According to r²SCAN, La5In2Sn in I4/mcm has an E_f of -0.64 eV/atom.

According to r²SCAN, Hf2ZrNi4As4 in Pm has an E_f of -0.81 eV/atom.

At the r²SCAN level, Zr2Se in C2/m shows an E_f of -0.96 eV/atom.

According to r²SCAN, Ba3SrO4 in Cmmm has an E_f of -2.79 eV/atom.

According to r²SCAN, Pd7Pt5 in C2/m has an E_f of 0.02 eV/atom.

According to r²SCAN, La3Cu2Zn7 in R-3m has an E_f of -0.30 eV/atom.

At the rev-vdW-DF2 level, Hf2NbSe6 in R-3 shows an E_f of -1.19 eV/atom.

At the PET-OMat-S (machine-learned potential) level, Li3AgI4 in Amm2 shows an E_f of -1.10 eV/atom.

At the HSE06 level, CoNi4Si10 in I4/m (remark: doubtful: it includes the strain energy of another functional's geometry) shows an E_f of -0.39 eV/atom.

According to r2SCAN+U, K3Ag2CrF9 in P-3m1 has an E_f of -2.49 eV/atom.

According to r²SCAN, Rh7V3O20 in Cmmm has an E_f of -1.48 eV/atom.

At the r²SCAN level, Sr2IrPd3Sb4 in P-4m2 shows an E_f of -0.74 eV/atom.

At the r2SCAN+rVV10 level, Lu4C3 in I-43d shows an E_f of -0.51 eV/atom.

At the r²SCAN level, Y8CAs4S3 in R-3m shows an E_f of -1.84 eV/atom.

At the HSE06 level, GeTeO4 in P2_1/m shows an E_f of -1.28 eV/atom.

At the r²SCAN level, Pt8Zr in I4/mmm shows an E_f of -0.55 eV/atom.

At the r²SCAN level, Mg2ScCr3Se8 in R-3m shows an E_f of -1.21 eV/atom.

At the r²SCAN level, Mg3(BO3)(OH)2F in Pm shows an E_f of -2.59 eV/atom.

According to r2SCAN+rVV10, PbGa2Cl2F6 in P-3m1 has an E_f of -2.39 eV/atom.

According to SevenNet-l3i5 (machine-learned potential), CdSbP in I212121 has an E_f of -0.03 eV/atom.

According to r²SCAN, NaYZn2F8 in I422 has an E_f of -3.25 eV/atom.

At the r²SCAN level, V13W3 in Amm2 shows an E_f of -0.02 eV/atom.

At the r²SCAN level, PdAuCuIn in Pmmm shows an E_f of -0.28 eV/atom.

At the HSE06 level, CdZn3S4 in Pmn21 shows an E_f of -0.92 eV/atom.

At the AM05 level, CrV2MoO6 in R3 (remark: doubtful: it includes the strain energy of another functional's geometry) shows an E_f of -2.15 eV/atom.

At the r²SCAN level, TiNbC2 in R-3m shows an E_f of -0.84 eV/atom.

At the PBEsol level, La4Ir in I41/amd shows an E_f of -0.31 eV/atom.

According to r²SCAN, BaPt3In2 in P6/mmm has an E_f of -0.75 eV/atom.

According to r2SCAN+D3(BJ), Zr3Ti2S7Se3 in P3m1 has an E_f of -1.63 eV/atom.

At the PET-OMAD-S (machine-learned potential) level, Ta2Mo in C2/m shows an E_f of -0.14 eV/atom.

According to HSE06, MgMnTeO6 in P4_2nm has an E_f of -1.61 eV/atom.

At the r2SCAN+rVV10 level, Pd5As3 in Pm shows an E_f of -0.32 eV/atom.